First-principles data

Formula; Symmetry; Method; Result; experiment
Lu2FeIr3; P63/mmc; DFT (r2SCAN); "mass density 16.06 g/cm³; energy relative to competing phases 20 meV atom⁻¹; cohesive energy per atom 6.58 eV atom⁻¹; N(EF) 0.60 per eV per atom"; -
Li4ZnF6; R3; DFT (r2SCAN); "mass density 3.36 g/cm³; cohesive energy per atom 4.17 eV atom⁻¹"; -
chromous fluoride; P21/c; r2SCAN+U+rVV10; "mass density 3.88 g/cm³; energy relative to competing phases 25 meV atom⁻¹"; density 3.79 g/cm³ (monoclinic)
perovskite cerium tantalum nitride; Pnma; DFT-PBE; "mass density 9.41 g/cm³; energy relative to competing phases -108 meV atom⁻¹; cohesive energy per atom 6.96 eV atom⁻¹"; -
SrNiO3; Pnma; DFT (r2SCAN); "mass density 5.36 g/cm³; energy relative to competing phases -76 meV atom⁻¹; cohesive energy per atom 4.95 eV atom⁻¹"; -
Tc5Pt4B3; P3m1; DFT (r2SCAN); "mass density 14.26 g/cm³; energy relative to competing phases 137 meV atom⁻¹; cohesive energy per atom 6.25 eV atom⁻¹; N(EF) 0.90 per eV per atom"; -
tantalum monoboride; I41/amd; DFT (r2SCAN); "mass density 14.18 g/cm³; energy relative to competing phases 22 meV atom⁻¹; cohesive energy per atom 7.94 eV atom⁻¹; N(EF) 0.22 per eV per atom"; TaB (CrB type, Cmcm): density 14.29 g/cm³ (X-ray)
Ce2Co5B2; R-3m; DFT (r2SCAN); "mass density 9.04 g/cm³; energy relative to competing phases -6 meV atom⁻¹; cohesive energy per atom 5.19 eV atom⁻¹; N(EF) 0.53 per eV per atom"; -
1:2 ordered perovskite barium magnesium niobium oxide; -; DFT (r2SCAN); "mass density 6.18 g/cm³; energy relative to competing phases -58 meV atom⁻¹; cohesive energy per atom 6.30 eV atom⁻¹"; density 6.211 g/cm³ (hexagonal perovskite, ceramic, X-ray density)
lithium beryllium phosphate; Pna21; DFT (r2SCAN); "mass density 2.64 g/cm³; energy relative to competing phases 10 meV atom⁻¹; cohesive energy per atom 5.57 eV atom⁻¹"; -
Cd2AuScTe4; R3m; DFT (r2SCAN); "mass density 5.85 g/cm³; cohesive energy per atom 3.02 eV atom⁻¹"; -
Ge2Sn; I41/amd; DFT-PBEsol; "mass density 5.481 g/cm³; average nearest-neighbour interatomic distance 2.548 Å; cell parameter a 4.217 Å; c 17.99 Å; average Sn-site bond length (4 nearest neighbors) 2.629 Å"; -
NaMn2SbSe; P4mm; DFT (r2SCAN); "mass density 4.14 g/cm³; energy relative to competing phases 13 meV atom⁻¹; cohesive energy per atom 3.20 eV atom⁻¹"; -
C15 LaPt2; Fd-3m; DFT-PBE; "mass density 14.45 g/cm³; cohesive energy per atom 6.17 eV atom⁻¹; N(EF) 0.31 per eV per atom"; -
Li4ClF3; Pm-3m; DFT-PBEsol; "mass density 2.375 g/cm³; average nearest-neighbour interatomic distance 2.190 Å; cell parameter a 4.380 Å; average bond length from F to its 6 closest atoms 2.190 Å; average bond length from Cl to its 6 closest atoms 2.190 Å"; -
C3H3PN2; Cm; r2SCAN+D4; "mass density 1.34 g/cm³; energy relative to competing phases 506 meV atom⁻¹"; -